HfNiZn11 (No. 12) by DFT (r2SCAN) → average partial charge on hafnium by Bader partitioning 1.51 e, average partial charge on nickel by Bader partitioning -0.46 e, average partial charge on zinc by Bader partitioning -0.10 e
K2GaB5O10·4H2O (No. 20) by DFT (r2SCAN) → average partial charge on potassium by Bader partitioning 0.90 e, average partial charge on gallium by Bader partitioning 2.01 e, average partial charge on hydrogen by Bader partitioning 0.60 e, average partial charge on boron by Bader partitioning 2.42 e, average partial charge on oxygen by Bader partitioning -1.48 e